DFT results

Calculations on Al at the Hf position (Al_Hf) in amorphous Hf33.33O66.67 with DFT-HSE06 (remark: this method failed its lab check; a learned potential made the glass; the carrier often lies away from the defect) yield a CTL standard deviation across sites, (0/-1), relative to E_VBM of 0.17 eV.
With DFT-HSE06, we obtain for W at the Al position (W_Al) in amorphous Al25Si12.5O62.5 (remark: this method failed its lab check; a learned potential made the glass; HSE06 spreads holes too much in silica) a CTL standard deviation across sites, (+2/+1), relative to E_VBM of 0.26 eV, a CTL standard deviation across sites, (+1/0), relative to E_VBM of 0.36 eV and a CTL standard deviation across sites, (0/-1), relative to E_VBM of 0.32 eV.